{"formula": "SnO(1 1 0) surface", "sg": "Cmce", "case": "O-terminated, with Sn, pattern: 2 of 2 that end so beneath", "xc": "r2SCAN+rVV10", "tensile surface stress averaged over directions [N/m]": -0.1}
{"formula": "Ir3Zn2Ga", "sg": "Cmmm", "xc": "DFT (r2SCAN)", "mean interband ε2 from 800 to 2500 nm": 11}
{"formula": "Ba4SnSb4", "sg": "P42/nmc", "case": "at 600 K", "xc": "r2SCAN+rVV10", "frequency below which heat is carried in 100 nm grains (50%) [cm-1]": 30, "frequency below which heat is carried in 100 nm grains (90%) [cm-1]": 72}
{"formula": "Mn3Pt", "sg": "Pm-3m", "xc": "DFT (r2SCAN)", "magnetic moment [μB/atom]": 2.7}
{"formula": "YbPuSi2O7", "sg": "C2", "xc": "r2SCAN+U", "mean Bader charge (Yb) [e]": 2.10, "mean Bader charge (Pu) [e]": 2.33, "mean Bader charge (Si) [e]": 3.33, "mean Bader charge (O) [e]": -1.58}
{"formula": "wurtzite MgSe", "sg": "P63mc", "case": "-0.75% biaxial strain in the (11-20) plane", "xc": "DFT (r2SCAN)", "energy relative to the unstrained cell [meV/atom]": 0.651, "mean in-plane stress, positive in tension [GPa]": -0.523}
{"formula": "cristobalite-type BAsO4", "case": "N at the O position (N_{O})", "xc": "r2SCAN with HSE06 band edges", "remark": "further charges may be stable", "transition level above valence band (+3/+1) [eV]": 1.09, "transition level below conduction band (+3/+1) [eV]": 5.77, "transition level above valence band (+1/0) [eV]": 1.33, "transition level below conduction band (+1/0) [eV]": 5.53, "transition level above valence band (0/-1) [eV]": 3.61, "transition level below conduction band (0/-1) [eV]": 3.25}
{"formula": "Nb4AlC2As", "sg": "P-6m2", "xc": "DFT (PBEsol)", "elastic constant C33 [GPa]": 306.4, "elastic constant C44 [GPa]": 164.1, "Poisson's ratio (Hill average)": 0.241, "longitudinal speed of sound in a polycrystal [km/s]": 7.043, "transverse speed of sound in a polycrystal [km/s]": 4.116, "elastic Debye temperature [K]": 561.0}
{"formula": "RbK2VO4", "sg": "I-42m", "xc": "r2SCAN shifted to the HSE06 gap", "refractive index at 589 nm (across c)": 1.73, "refractive index at 589 nm (along c)": 1.72}
{"formula": "amorphous Si54Al46 oxide", "xc": "DFT (r2SCAN)", "remark": "a learned potential made the glass", "formation energy [eV/atom]": -2.971}
{"formula": "Mg2NbRh2", "sg": "Cmmm", "xc": "DFT (r2SCAN)", "unscreened plasma energy of free electrons [eV]": 4.69, "least unscreened plasma energy over polarisations [eV]": 4.23, "lowest plasmon [eV]": 9.79, "plasmonic quality −ε1/ε2 at 633 nm": 0.25, "sunlight absorbed by an opaque piece [%]": 38, "daylight through a 10 nm film [%]": 21}
{"formula": "Rh3Pb2S2", "sg": "R-3m", "xc": "DFT (r2SCAN)", "elastic constant (C11) [GPa]": 169, "elastic constant (C12) [GPa]": 76.0, "elastic constant (C13) [GPa]": 60.6, "elastic constant (C33) [GPa]": 136, "elastic constant (C44) [GPa]": 44.4, "elastic constant (C14) [GPa]": -3.8}